Formula	Space group	System	Theory	Remark	Result
Bi2Se3	P21/m	-	HSE06 with spin–orbit coupling	-	intrinsic Seebeck coefficient at 600 K with DOS scattering -488 μV K⁻¹; intrinsic Seebeck coefficient at 900 K with DOS scattering -323 μV K⁻¹
Zr₂Ni₂Zn	Immm, #71	-	r²SCAN	-	average Bader volume of Zr 15.1 Å^3; average Bader volume of Ni 16.8 Å^3; average Bader volume of Zn 15.5 Å^3
Na₂Zn(CO₃)₂	R3̄, #148	-	r²SCAN	-	m_e* in the ab plane 0.73 mₑ; electron effective mass m_e* along the c direction 0.97 mₑ
CaCuPu2O8	Cmmm	-	r2SCAN+U	-	V_zz at the Ca nucleus -5.86 ×10²¹ V/m²; asymmetry parameter of the electric field gradient at Ca 0.48; magnitude of the Ca quadrupole coupling constant 5.78 MHz; highest nuclear quadrupole resonance frequency of calcium 1.21 MHz; V_zz at the Cu nucleus 17.8 ×10²¹ V/m²; asymmetry parameter of the electric field gradient at Cu 0.17
Ag₄CuAl₅	P6̄m2, #187	-	EAM (force field)	doubtful: it relaxed to a cell whose proportions differ from the given one's by over 8%	c44 21.38 GPa; Voigt-Reuss-Hill Poisson ratio ν_VRH 0.368; speed of sound (longitudinal, polycrystalline) 4.830 km s⁻¹; shear sound speed (polycrystalline) 2.204 km s⁻¹; θ_D from elastic constants 291.4 K
Zr₆Ga₂Al	P6̄2m, #189	-	r²SCAN	-	N_4d(E_F) of Zr in states/(eV·Zr atom) 0.83; N_4s(E_F) of Ga in states/(eV·Ga atom) 0.010; N_4p(E_F) of Ga in states/(eV·Ga atom) 0.19; N_3p(E_F) of Al in states/(eV·Al atom) 0.41
FeB12H12	P-1	-	r2SCAN+rVV10	-	V_zz at the Fe nucleus 15.1 ×10²¹ V/m²; asymmetry parameter of the electric field gradient at Fe 0.39
Y₅Sn₃	P6₃/mcm, #193	(101̄0) slab, YSn termination above Y and, on the other side, Y termination above Y and Sn	r²SCAN	-	mean surface excess energy per unit area 1.18 J/m^2; tensile surface stress averaged over both faces and all in-plane directions 0.6 N/m
BaZnAl₂	R3̄m, #166	-	r²SCAN	-	bare plasma frequency ω_pl 4.16 eV; Fermi-surface rms average of v_F 5.44 ×10⁵ m/s; interconnect figure of merit ρλ 17.5 ×10⁻¹⁶ Ω m²; smallest principal plasma frequency 3.42 eV; ω_p,max 4.48 eV; product of bulk resistivity and mean free path (ρ_0λ) along the optimal axis 15.9 ×10⁻¹⁶ Ω m²
Co6IrPd	Fm-3m	-	r²SCAN	-	mass density 11.24 g cm⁻³; cohesive energy per atom 4.93 eV per atom; DOS at E_F 0.68 per eV per atom
BaCu2Ga	R-3m	(0001) surface	GGA-PBEsol	-	surface energy γ 0.8 J/m^2
SrRh4Si4	P42/nmc	-	r²SCAN	-	ε_2 at 0.5 eV excluding the intraband (Drude) term 71; ε_2 at 0.75 eV excluding the intraband (Drude) term 45; ε_2 at 1 eV excluding the intraband (Drude) term 32; ε_2 at 1.25 eV excluding the intraband (Drude) term 27; ε_2 at 1.5 eV excluding the intraband (Drude) term 16; ε_2 at 2 eV excluding the intraband (Drude) term 15